DFT results

Compound & Space group & Theory & Result \\
\hline
AlPtNi4Co4 & Cmmm & DFT (r2SCAN) & conventional cell volume 227.4 Å³; number of atoms in the cell 20; volume per atom 11.37 Å³ \\
CSi3 & P3m1 & WC & volume of the unit cell 58.17 Å³; number of formula units Z 1; volume per atom 14.54 Å³ \\
Ga5NiSc & P4/mmm & DFT (r2SCAN) & cell volume V (7 atoms) 111.5 Å³ \\
AuLaCaSSe2 & Cmcm & DFT (PBEsol) & unit-cell volume (24 atoms) 572.7 Å³; volume per atom 23.86 Å³ \\
Sc2Zn2O5 & P6_3/mmc & DFT (PBE) & cell volume (18 atoms) 227.4 Å³ \\
ScInGa2N4 & I-4 & GFN1-xTB (tight binding) & unit cell volume (16 atoms) 188.5 Å³ \\
MoF3 & R32 & r²SCAN+U & unit cell volume (hexagonal axes, 24 atoms) 351.8 Å³ \\
Bi4TeS5 & P2_1/m & r²SCAN+rVV10 & conventional cell volume 536.8 Å³; number of formula units Z 2 \\